formula; symmetry; theory; maximum piezoelectric energy-harvesting FOM (e31,f)²/(ε_0ε_r) [GPa]; hydrostatic piezoelectric coefficient d_h [pC/N]; max. piezoelectric shear coefficient d_shear [pC/N]; largest squared coupling factor of the thickness-shear mode [%]
Ca3FeRhO6; R-3c; a symmetry test for piezoelectricity; 0.0; 0.0; 0.0; 0.0
NaI; P63/mmc; a symmetry test for piezoelectricity; 0.0; 0.0; 0.0; 0.0